DFT results

| compound | method | remark | result |
|---|---|---|---|
| Si<sub>0.75</sub>Ge<sub>0.25</sub>/Si<sub>0.875</sub>Ge<sub>0.125</sub> interface, pseudomorphic on Si<sub>0.75</sub>Ge<sub>0.25</sub>(001) | HSE06 + spin-orbit coupling | - | conduction band step from Si<sub>0.75</sub>Ge<sub>0.25</sub> to Si<sub>0.875</sub>Ge<sub>0.125</sub> -0.103 eV; valence band step from Si<sub>0.875</sub>Ge<sub>0.125</sub> to Si<sub>0.75</sub>Ge<sub>0.25</sub> 0.0801 eV; calculated band gap E<sub>g</sub> of Si<sub>0.75</sub>Ge<sub>0.25</sub> 1.02 eV; calculated band gap E<sub>g</sub> of Si<sub>0.875</sub>Ge<sub>0.125</sub> 0.997 eV |
| Ca0.5Pb0.5Zr0.75Hf0.25O3/SrTi0.75Ge0.25O3 on Ba0.5Pb0.5TiO3(001) | a dielectric-dependent hybrid + spin-orbit coupling | this method failed a lab check: barrier for electrons | conduction band step from Ca<sub>0.5</sub>Pb<sub>0.5</sub>Zr<sub>0.75</sub>Hf<sub>0.25</sub>O<sub>3</sub> to SrTi<sub>0.75</sub>Ge<sub>0.25</sub>O<sub>3</sub> -1.70 eV |
| AlAs<sub>0.4375</sub>Sb<sub>0.5625</sub>/GaAs<sub>0.4375</sub>Sb<sub>0.5625</sub> interface, pseudomorphic on InP(001) | HSE06 + spin-orbit coupling | - | conduction band step from AlAs<sub>0.4375</sub>Sb<sub>0.5625</sub> to GaAs<sub>0.4375</sub>Sb<sub>0.5625</sub> -0.333 eV; valence band step from GaAs<sub>0.4375</sub>Sb<sub>0.5625</sub> to AlAs<sub>0.4375</sub>Sb<sub>0.5625</sub> -0.454 eV; calculated band gap E<sub>g</sub> of AlAs<sub>0.4375</sub>Sb<sub>0.5625</sub> 1.48 eV; calculated band gap E<sub>g</sub> of GaAs<sub>0.4375</sub>Sb<sub>0.5625</sub> 0.693 eV |
| PbZr<sub>0.25</sub>Sn<sub>0.75</sub>O<sub>3</sub>/PbSnO<sub>3</sub> interface, pseudomorphic on PbZr<sub>0.25</sub>Sn<sub>0.75</sub>O<sub>3</sub>(001) | a dielectric-dependent hybrid + spin-orbit coupling | this method failed a lab check: barrier for electrons | conduction band step from PbZr<sub>0.25</sub>Sn<sub>0.75</sub>O<sub>3</sub> to PbSnO<sub>3</sub> -0.779 eV |